Simulation summary

Crystal, Space group, Functional, Result
CaMg17Y, R3m, r2SCAN, "cell volume V (hexagonal axes, Z = 3) 1390 Å³; volume per atom 24.39 Å³"
As2Fr2Sn, Ibam, r²SCAN+rVV10, unit cell volume (20 atoms) 814.2 Å³
CsGaH4, R3m, r2SCAN, "conventional cell volume (hexagonal axes, Z = 3) 361.6 Å³"
GeScTe, I4/mmm, r²SCAN+rVV10, cell volume 263.2 Å³; number of formula units Z 4
Mg5OSe4, I-4m2, PBEsol, unit-cell volume (Z = 2) 438.7 Å³
Fr2GaLi3O4, Ibam, r2SCAN, unit-cell volume (Z = 4) 623.6 Å³
C5Ta4Ti, R-3m, r2SCAN, unit-cell volume (hexagonal axes) 327.9 Å³; number of atoms in the cell 30
C4Hf2TaV3, C2, r2SCAN, unit cell volume 250.1 Å³; number of formula units Z 2; volume per atom 12.50 Å³
Li3O5Re, P-1, PBE, unit cell volume 185.6 Å³; number of atoms in the cell 18
PuNi5, P6/mmm, PET-OMat-S (machine-learned potential), unit cell volume (6 atoms) 80.46 Å³
BCuTa4, P4/mcc, r2SCAN, volume of the conventional unit cell 176.8 Å³; number of formula units Z 2; volume per atom 14.73 Å³
C11H8Br3O7Re, P-1, r²SCAN+rVV10, volume of the unit cell (60 atoms) 750.0 Å³
AgBiO2, P4mm, PBE+D3(BJ), unit cell volume 60.75 Å³; number of atoms in the cell 4; volume per atom 15.19 Å³
scandium(III) selenide, R-3c, r²SCAN+rVV10, cell volume (hexagonal axes) 720.3 Å³; number of atoms in the cell 30
Al4Ir2Li3, P-3m1, r2SCAN, unit cell volume (Z = 1) 124.1 Å³
BiO6Re2, C2/c, r2SCAN, unit cell volume (Z = 4) 438.5 Å³